DFT results

r2SCAN predicts that PdLa4Ge in Pmmn, No. 59 has a principal component of the electric field gradient at the palladium site of -15.6 ×10²¹ V/m², an EFG asymmetry (Pd) of 0.57, a Pd quadrupolar coupling magnitude of 249 MHz, a highest ν_NQR(Pd) of 70.6 MHz, a principal component of the electric field gradient at the germanium site of 3.86 ×10²¹ V/m² and an EFG asymmetry (Ge) of 0.82.
r2SCAN+U gives Cs3NpO2Cl4 in C2/c a principal component of the electric field gradient at the oxygen site of 2.12 ×10²¹ V/m², an EFG asymmetry (O) of 0.07, an O quadrupolar coupling magnitude of 1.31 MHz and a highest ν_NQR(O) of 0.394 MHz.
r2SCAN gives BaCu2GaSe4 in I-42m a principal component of the electric field gradient at the barium site of -1.09 ×10²¹ V/m², an EFG asymmetry (Ba) of 0.00, a Ba quadrupolar coupling magnitude of 6.22 MHz, a highest ν_NQR(Ba) of 3.11 MHz, a principal component of the electric field gradient at the copper site of 1.21 ×10²¹ V/m² and an EFG asymmetry (Cu) of 0.00.
r2SCAN+rVV10 gives Bi2RhCa in Cmcm, No. 63 a principal component of the electric field gradient at the bismuth site of 44.7 ×10²¹ V/m², an EFG asymmetry (Bi) of 0.10, a Bi quadrupolar coupling magnitude of 456 MHz and a highest ν_NQR(Bi) of 76.0 MHz.
r2SCAN gives V2Y3N6 in I4/mmm, No. 139 a principal component of the electric field gradient at the vanadium site of 6.50 ×10²¹ V/m², an EFG asymmetry (V) of 0.00, a V quadrupolar coupling magnitude of 8.17 MHz and a highest ν_NQR(V) of 1.75 MHz.
r2SCAN gives Zn3IrSr in C2/m, No. 12 a principal component of the electric field gradient at the strontium site of -5.74 ×10²¹ V/m², an EFG asymmetry (Sr) of 0.34, a Sr quadrupolar coupling magnitude of 42.4 MHz and a highest ν_NQR(Sr) of 6.99 MHz.
r2SCAN gives AgCo2Sc5 in I4/mcm, No. 140 a principal component of the electric field gradient at the cobalt site of -3.10 ×10²¹ V/m², an EFG asymmetry (Co) of 0.65, a Co quadrupolar coupling magnitude of 31.5 MHz, a highest ν_NQR(Co) of 6.44 MHz, a principal component of the electric field gradient at the silver site of 2.30 ×10²¹ V/m² and an EFG asymmetry (Ag) of 0.00.
r2SCAN predicts that PdNi3La2P4 in P-4m2, No. 115 has a principal component of the electric field gradient at the lanthanum site of -1.15 ×10²¹ V/m², an EFG asymmetry (La) of 0.44, a La quadrupolar coupling magnitude of 5.73 MHz and a highest ν_NQR(La) of 1.20 MHz.